Na₃Tb₂DyS₆ in C2/m by r2SCAN (remark: 4f levels left out) -> convex hull distance ΔE_hull 0.0 meV/atom, ρ 4.51 g/cm3
CaMn₂Cl₆ in C2/m by r2SCAN+U+rVV10 -> convex hull distance ΔE_hull 20 meV/atom, ρ 2.76 g/cm3
LuBr2Cl in C2 by r2SCAN+rVV10 -> convex hull distance ΔE_hull 2 meV/atom, crystal binding energy relative to isolated atoms 4.46 eV per atom, ρ 4.90 g/cm3
LiHCl2 in Cm by r2SCAN+rVV10 -> convex hull distance ΔE_hull 38 meV/atom, crystal binding energy relative to isolated atoms 2.99 eV per atom, ρ 1.72 g/cm3
BrF₄·2HF in Pc by r2SCAN+rVV10 -> convex hull distance ΔE_hull 69 meV/atom, crystal binding energy relative to isolated atoms 2.51 eV per atom, ρ 2.90 g/cm3
Ti₃V₂Sb(PO₄)₆ in R3 by r2SCAN+U -> convex hull distance ΔE_hull 68 meV/atom, ρ 3.48 g/cm3, formation energy per atom including spin-orbit coupling -2.600 eV per atom
scandium tellurate in P4₂/mnm by r2SCAN -> convex hull distance ΔE_hull 11 meV/atom, crystal binding energy relative to isolated atoms 5.73 eV per atom, ρ 4.90 g/cm3, formation energy per atom including spin-orbit coupling -2.677 eV per atom
NaCeO(AsO₄) in C2/c by r2SCAN -> convex hull distance ΔE_hull 38 meV/atom, crystal binding energy relative to isolated atoms 5.16 eV per atom, ρ 4.31 g/cm3
Rb₂BiUTe₄ in P2/m by r2SCAN+rVV10 -> convex hull distance ΔE_hull 3 meV/atom, crystal binding energy relative to isolated atoms 3.51 eV per atom, ρ 6.03 g/cm3, formation energy per atom including spin-orbit coupling -0.936 eV per atom
C₅H₆O₄S₃ in C2/c by r2SCAN+rVV10 -> convex hull distance ΔE_hull 157 meV/atom, crystal binding energy relative to isolated atoms 4.56 eV per atom, ρ 1.86 g/cm3
Fr₂AgF₆ in I4/mmm by r2SCAN -> convex hull distance ΔE_hull 0.0 meV/atom, ρ 5.60 g/cm3, formation energy per atom including spin-orbit coupling -1.994 eV per atom
NaAgSiF₆ in P312 by r2SCAN -> convex hull distance ΔE_hull 55 meV/atom, crystal binding energy relative to isolated atoms 4.39 eV per atom, ρ 3.70 g/cm3
calcium erbium sulfide in Pnma by r2SCAN (remark: 4f levels left out) -> convex hull distance ΔE_hull 0.0 meV/atom, ρ 5.16 g/cm3 [experimental value: density 5.18 g/cm³ (orthorhombic)]
NaLi₂AgS₂ in Ibam by r2SCAN -> convex hull distance ΔE_hull 10 meV/atom, crystal binding energy relative to isolated atoms 3.29 eV per atom, ρ 3.05 g/cm3
GdLu₇O₁₂ in I2₁2₁2₁ by r2SCAN -> convex hull distance ΔE_hull 5 meV/atom, crystal binding energy relative to isolated atoms 7.26 eV per atom, ρ 9.26 g/cm3
Rb₂AgICl₄ in C2/c by r2SCAN+rVV10 -> convex hull distance ΔE_hull 125 meV/atom, crystal binding energy relative to isolated atoms 2.74 eV per atom, ρ 3.25 g/cm3, formation energy per atom including spin-orbit coupling -1.301 eV per atom